DFT results

With PBE, we obtain for VTiF6 (Fm-3m) a unit-cell volume (Z = 4) of 481.3 Å³.

Calculations on Th3LiCs3Te8 (R-3m) with r2SCAN+rVV10 yield a volume of the unit cell (hexagonal axes) of 1930 Å³ and a number of formula units Z of 3.